Crystal  Symmetry  Case  Theory  Remark  Result
Al₄Au₂Sc₃  C2/m  -  SevenNet-0 (machine-learned potential)  -  formation energy per atom -0.65 eV atom⁻¹
InGaAs (43.75% In)/In₀.₄₃₇₅Al₀.₅Ga₀.₀₆₂₅As, (001) orientation, at the in-plane lattice constant of In₀.₃₇₅Al₀.₆₂₅As  -  -  HSE06 with spin–orbit coupling  -  electron barrier from In₀.₄₃₇₅Ga₀.₅₆₂₅As into In₀.₄₃₇₅Al₀.₅Ga₀.₀₆₂₅As 0.478 eV; hole barrier from In₀.₄₃₇₅Ga₀.₅₆₂₅As into In₀.₄₃₇₅Al₀.₅Ga₀.₀₆₂₅As 0.273 eV; theoretical E_g(In₀.₄₃₇₅Ga₀.₅₆₂₅As) 0.719 eV; theoretical E_g(In₀.₄₃₇₅Al₀.₅Ga₀.₀₆₂₅As) 1.47 eV
MnCaTlBr₅  C2/c  -  HSE06  -  theoretical minimum direct energy gap 4.89 eV; theoretical band gap including spin-orbit coupling 4.55 eV
AgLuSrTe₃  Cmcm  -  r²SCAN  -  electronic contribution to the dielectric constant from r2SCAN 8.10
FeRb₂P₂O₆  C2/m  -  r²SCAN+U  -  energy above hull (E_hull) 41 meV per atom; crystallographic density D_x 4.14 g cm⁻³
ZrCoAl  Pnma  -  r²SCAN  -  ħω_p (intraband, unscreened) 3.16 eV; minimum unscreened plasma energy over polarizations 2.56 eV; lowest volume plasmon energy E_p 17.12 eV; plasmonic figure of merit −ε′/ε″ at 633 nm 0.04; solar absorptance of an opaque sample 40 %; T_vis of a 10 nm film 19 %
Cu₃ZrSi₂  C2/m  -  r²SCAN  -  N_4d(E_F) of Zr in states/(eV·Zr atom) 0.64; N_3d(E_F) of Cu in states/(eV·Cu atom) 0.077; N_3p(E_F) of Si in states/(eV·Si atom) 0.21
Al₃Ir₂CoZr₃  P6̄2m  -  r²SCAN  -  shear modulus μ 63.0 GPa; Young's modulus E 168 GPa; lateral contraction ratio ν 0.33; crystallographic density D_x 8.78 g cm⁻³; inverse volume compressibility 166 GPa; universal anisotropy index (5G_V/G_R + K_V/K_R − 6) 1.7
IrMnLiH₆  Cm  -  r²SCAN  -  formation energy per atom -0.35 eV atom⁻¹
Pt₂Y₅O₁₂  C2/m  -  r²SCAN  -  vibrational contribution to the free energy at 50 K 64 meV per atom; vibrational contribution to the free energy at 100 K 62 meV per atom; vibrational contribution to the free energy at 200 K 54 meV per atom; vibrational contribution to the free energy at 298 K 37 meV per atom; vibrational contribution to the free energy at 600 K -49 meV per atom; vibrational contribution to the free energy at 1000 K -219 meV per atom
Pt₂RhMn  P4/mmm  -  r²SCAN  -  number of 3d electrons per manganese atom in filled states 5.5; normalized first moment of the occupied Mn 3d projected density of states about E_F -2.91 eV; number of 4d electrons per rhodium atom in filled states 8.3; normalized first moment of the occupied Rh 4d projected density of states about E_F -2.55 eV; number of 5d electrons per platinum atom in filled states 8.9; normalized first moment of the occupied Pt 5d projected density of states about E_F -3.71 eV
AlP/GaAs0.25P0.75 on GaP(001)  -  -  HSE06 with spin–orbit coupling  -  electron barrier from AlP into GaAs₀.₂₅P₀.₇₅ 0.599 eV; hole barrier from AlP into GaAs₀.₂₅P₀.₇₅ -0.816 eV; theoretical E_g(AlP) 2.204 eV; theoretical E_g(GaAs₀.₂₅P₀.₇₅) 1.987 eV
Ba2NiPdO5  P-1  -  r²SCAN+U  the magnetic order is undecided  net magnetic moment μ 0.03 Bohr magnetons per atom
PdPt₂Si  Cmcm  -  r²SCAN  -  shear modulus μ 41.4 GPa; Young's modulus E 117 GPa; lateral contraction ratio ν 0.41; crystallographic density D_x 14.7 g cm⁻³; inverse volume compressibility 215 GPa; universal anisotropy index (5G_V/G_R + K_V/K_R − 6) 1.1
LaCaSrSbO₆  Pc  free carriers (electrons)  HSE06 with spin–orbit coupling  -  Seebeck coefficient S at T = 600 K and doping concentration 1e+18 cm⁻³ -499 μV K⁻¹; Seebeck coefficient S at T = 600 K and doping concentration 1e+19 cm⁻³ -304 μV K⁻¹; Seebeck coefficient S at T = 600 K and doping concentration 1e+20 cm⁻³ -130 μV K⁻¹; Seebeck coefficient S at T = 600 K and doping concentration 1e+21 cm⁻³ -52 μV K⁻¹
TiSc₂FeO₆  P1  -  r²SCAN+U and HSE06  signs depend on the cell's orientation  piezoelectric coefficient e31 -0.93 C m⁻²; piezoelectric coefficient e32 -0.75 C m⁻²; piezoelectric coefficient e33 -1.11 C m⁻²; piezoelectric coefficient e34 0.00 C m⁻²; piezoelectric coefficient e35 -0.30 C m⁻²; piezoelectric coefficient e36 0.11 C m⁻²